Calculated properties

[HSE06] chalcopyrite CuAlS2, native copper interstitial: (-1/+1) thermodynamic transition level above the valence band edge = 2.57 eV, (-1/+1) thermodynamic transition level below the conduction band edge = 0.59 eV
[r2SCAN] Mg7Au2In (I4/mmm): N(E_F) with SOC = 0.33 per eV per atom
[r2SCAN] KZn2(BO3)Cl2 (R32): compressive thermal stress along a per unit temperature rise in a fixed cell at room temperature = 0.40 MPa/K, temperature derivative of thermal pressure in the b direction at room temperature = 0.40 MPa/K, thermal pressure slope ∂P_th/∂T along c at room temperature = 0.90 MPa/K
[r2SCAN] K2Ba2BiSb (P-4m2), -1.5% biaxial strain in the (100) plane (remark: without LO-TO splitting): top zone-centre optical mode = 131 cm⁻¹
[r2SCAN + SOC] α-Zr2O(PO4)2: spin-splitting energy ΔE (VB) = 0.00 meV, spin-splitting parameter α of the valence band = 0.00 eV Å, conduction-band spin splitting Δ_c = 0.00 meV, coefficient α of the linear-in-k spin splitting in the conduction band = 0.00 eV Å
[r2SCAN] LaCuGa (P31m), neutral copper monovacancy (next to 3 Ga and 6 La), 27-atom cell, from the pure elements: defect formation enthalpy ΔH_f = 0.1 eV
[PBEsol] K2PtS2 (Cmc2_1): minimum optical phonon frequency ω_min at the Γ point (imaginary modes negative) = 21.31 cm⁻¹, direction-averaged optical dielectric constant = 5.418, directionally averaged long-wavelength refractive index = 2.328
[r2SCAN] BaLaAuS3 (Cmcm): clamped-ion permittivity ε_∞ computed with the r2SCAN functional = 6.37
[r2SCAN+rVV10] SrMnTeO6 (P312): electron effective mass = 1.07 m_0
[r2SCAN] B2 PdAl: average Bader charge of Pd = -1.81 e, average Bader charge of Al = 1.81 e
[r2SCAN+rVV10] K2BaCdP2 (Pmc21): ΔE_hull = 0.0 meV atom⁻¹, energy of cohesion = 2.80 eV atom⁻¹, crystal density = 3.82 g/cm3
[r2SCAN] SrRhPdSb2 (P4/nmm) (remark: metallic, and in good metals electrons carry most of the heat): longitudinal elastic wave velocity (v_l) = 3.90 km s⁻¹, glass limit of κ_lat = 0.50 W m⁻¹ K⁻¹
[r2SCAN+rVV10] SrBiSe2F (P4/nmm): minimum Sr–F interatomic distance = 2.49 angstrom, minimum Bi–Se interatomic distance = 2.62 angstrom
[r2SCAN+U] K6Na2MnW6O24·12H2O (R-3m): ΔE_hull = 0.0 meV atom⁻¹, crystal density = 3.77 g/cm3
[r2SCAN] PrMo6Se8 (R-3): electronic DOS at the Fermi energy = 0.56 per eV per atom
[r2SCAN] Fe3VSe4 (P-4): highest phonon frequency ω_max = 324 cm⁻¹, highest LO phonon frequency at Γ = 322 cm⁻¹, average phonon wavenumber = 180 cm⁻¹, Debye temperature from the mean lattice vibrational frequency = 346 K, largest phonon band gap = 59 cm⁻¹, zero-point vibrational energy = 33.5 meV atom⁻¹